Mg2Pd4PbSi (R-3m) by r2SCAN -> volume 16.3 Å³ per atom
tetragonal AgPO3 (I4122, tetragonal) by PBE -> density 1.94 g/cm³, energy above competing phases 43 meV/atom, cohesive energy 4.56 eV/atom
rhombohedral AgPaO3 (silver protactinium oxide) (R-3c, rhombohedral) by r2SCAN -> net magnetic moment 0.00 μB per atom
Fr2Fe2U3O13 (R-3m) by r2SCAN+U -> calculated least direct gap 2.30 eV
orthorhombic InHf2O5F (Imm2, orthorhombic) by HSE06 -> volume 11.2 Å³ per atom
hexagonal YbNi2Al3 intermetallic (P6/mmm, hexagonal) by r2SCAN -> net magnetic moment 0.00 μB per atom
orthorhombic Rb2MnSe2 (rubidium manganese selenide) (Ibam, orthorhombic), lattice fixed to that of Rb2MnS2 by PBE -> mean distance to the nearest neighbour 2.846 Å, mean distance from the Se site to its 2 nearest neighbours 2.529 Å
α-Ag2CO3 by r2SCAN+D4 -> density 6.03 g/cm³, energy above competing phases 48 meV/atom [experimental value: Ag2CO3 (P21/m): density 6070 kg/m³]
AgW2N3 (P63mc) by the learned potential PET-MAD, at its own relaxed structure and not DFT's -> volume in a learned potential, at its own relaxed structure 11.35 Å³ per atom, formation energy in a learned potential, at its own relaxed structures -0.252 eV per atom, energy above rivals in a learned potential, at its own relaxed structures 156 meV per atom
rhombohedral BiSbTe3 (R3m, rhombohedral), freestanding sheet, layer count 3 by PET-OMat-S+D3(BJ) (machine-learned potential) -> cleavage energy 0.39 J/m²
tetragonal ZrTaC2 (zirconium tantalum carbide) (P4/mmm, tetragonal), (1,1) superlattice by PBEsol -> resistivity times mean free path, ρλ (along c) 9.441 10⁻¹⁶ Ω m²
cubic LuInF6 (lutetium indium fluoride) (Fm-3m, cubic) by HSE06 -> calculated least direct gap 8.13 eV